Simulation summary

Hf$_{0.6}$La$_{0.4}$O$_{1.38}$N$_{0.28}$ glass / r2SCAN+rVV10 (remark: a learned potential made the glass; this method failed its lab check; its conductivities tend to be low) / harmonic (Allen-Feldman) thermal conductivity at 600 K: 0.876 W/(m·K)
Sc3Ru2Al (P4/mmm) / PET-OMat-S (machine-learned potential) / bulk modulus K: 108 GPa
Sc$_2$InAlN$_4$ (#12) / r²SCAN / frequency of the lowest Γ-point optical mode (negative values denote imaginary frequencies): 154.1 cm-1
α-gadolinium metaborate / r²SCAN / 46 component of the elastic stiffness tensor in Voigt notation: 56.6 GPa
Sc$_4$Co$_2$Pd (#166) / r²SCAN / magnetization M: 0.00 μB/atom
Bi$_2$Se$_2$S (#160), F at the S position, growth conditions most conducive to defect formation / r2SCAN+rVV10 with HSE06 band edges / defect formation energy of the +1 charge state for E$_F$ at the valence band edge: -0.38 eV / defect formation energy of the 0 charge state for E$_F$ at the valence band edge: 0.72 eV
LiBiSi$_2$O$_6$ (#15) / r²SCAN / shear modulus: 49 GPa / E-modulus: 122 GPa
hafnium(IV) oxide (HfO$_2$) (#29), Sr-F pair (Sr$_{Hf}$–F$_{O}$) / r²SCAN / metastable ε(0/−) − E$_v$: 0.19 eV / metastable ε(−/2−) − E$_v$: 5.06 eV / metastable ε(2−/3−) − E$_v$: 4.79 eV
InGa$_2$Te$_2$Se (#8) / r2SCAN-L / electron effective mass m*: 0.23 m_0
ZrAuGe2 (P4/mmm) / TM / avg. Fermi velocity v$_F$: 6.162 10⁵ m/s
CoGaCr$_2$O$_6$ (#146) / r2SCAN+U / calculated minimum vertical gap between the valence and conduction bands: 2.05 eV
WSeS/ZrSeS van der Waals heterostructure / r2SCAN+rVV10 / areal binding energy: 15.48 meV/Å² / d$_{interlayer}$: 3.325 angstrom / interface dipole Δ: -0.039 eV